Computed values

| formula | space group | method | formation energy per atom [eV per atom] |
|---|---|---|---|
| trigonal LiCu2AlP2 | P-3m1 | r²SCAN | -0.3 |
| triclinic La4Mn3O12 | P-1 | r²SCAN | -3.0 |
| orthorhombic AgAlS2 (silver aluminium sulfide) | Pmn2_1 | HSE06 | -0.7 |
| orthorhombic Pb2Mn7O9 | Immm | r²SCAN+U | -1.8 |
| monoclinic MnNbO4 | Pc | r²SCAN+U | -2.6 |
| rhombohedral Y2SbAs | R-3m | r²SCAN+rVV10 | -1.6 |
| monoclinic Rb2Li2HfSe4 | C2/m | r²SCAN | -1.5 |
| TaSe4 | C2/m | r²SCAN+rVV10 | -0.4 |
| hexagonal Zr6RhPb2 | P-62m | r²SCAN | -0.4 |
| K2ZnS2O6 | R-3m | PW91 | -1.6 |
| Ruddlesden-Popper barium orthoplumbate | - | r²SCAN | -2.2 |
| hexagonal LuRh6SiAs3 | P-6m2 | r²SCAN | -0.8 |